Calculated properties

Within HSE06+D3, LuBi<sub>3</sub>O<sub>4</sub>Se<sub>2</sub> (P4mm, No. 99) is found to have a cell volume V (Z = 1) of 171.7 Å³.

SrLa<sub>2</sub>Co<sub>2</sub>ThO<sub>8</sub> (P4/nbm, No. 125) was studied in HSE06, where its cell volume V (28 atoms) equals 398.7 Å³.

VTcB2 (Pmc21) was studied in r2SCAN, where its cell volume V (8 atoms) equals 75.12 Å³ and its volume per atom equals 9.390 Å³.

Within r2SCAN, Ba<sub>2</sub>BiNbO<sub>6</sub> (C2/m, No. 12) is found to have a cell volume V of 315.4 Å³, a number of atoms in the cell of 20 and a volume per atom of 15.77 Å³.

C<sub>15</sub>H<sub>15</sub>BrN<sub>2</sub>O<sub>3</sub> (P-1, No. 2) was studied in r2SCAN+rVV10, where its cell volume V (72 atoms) equals 679.7 Å³.

Ruddlesden-Popper Ba<sub>2</sub>PbO<sub>4</sub> was studied in HSE06, where its cell volume V equals 246.0 Å³ and its number of atoms in the cell equals 14.

NdZnSn (P6<sub>3</sub>/mmc, No. 194) was studied in r2SCAN, where its cell volume V equals 297.4 Å³ and its number of formula units Z equals 4.

Within r2SCAN0, Ba<sub>24</sub>Sr<sub>7</sub>ZnO<sub>32</sub> (R3m, No. 160) is found to have a cell volume V (hexagonal axes, Z = 3) of 3867 Å³.

Y<sub>3</sub>Ir<sub>2</sub> (R-3, No. 148) was studied in r2SCAN, where its cell volume V (hexagonal axes, Z = 9) equals 1054 Å³.

Within r2SCAN+U, Li<sub>3</sub>V(HPO<sub>4</sub>)(PO<sub>4</sub>)(OH) (C2/m, No. 12) is found to have a cell volume V of 679.3 Å³ and a number of atoms in the cell of 68.

Within SevenNet-0 (machine-learned potential), Sc<sub>2</sub>Pt<sub>2</sub>Ga<sub>3</sub>Al (Cm, No. 8) is found to have a cell volume V of 277.7 Å³ and a number of atoms in the cell of 16.

lacunar spinel AlMo<sub>4</sub>S<sub>8</sub> (F-43m, No. 216) was studied in PBE, where its cell volume V (Z = 4) equals 941.7 Å³ and its volume per atom equals 18.11 Å³.

Within PBEsol, FeTiF<sub>6</sub> (P-1, No. 2) (remark: not the ground state) is found to have a cell volume V of 116.6 Å³ and a number of atoms in the cell of 8.

wurtzite BP (P6<sub>3</sub>mc, No. 186) was studied in PBE0-1/3, where its cell volume V equals 45.84 Å³, its number of formula units Z equals 2 and its volume per atom equals 11.46 Å³.

LiAlW4Si7N16 (R3m) was studied in r2SCAN, where its cell volume V (hexagonal axes) equals 937.0 Å³ and its number of atoms in the cell equals 87.

Within MACE-MPA-0 (machine-learned potential), SrPd<sub>2</sub>Ge<sub>2</sub> (I4/mmm, No. 139) is found to have a cell volume V of 203.7 Å³ and a number of formula units Z of 2.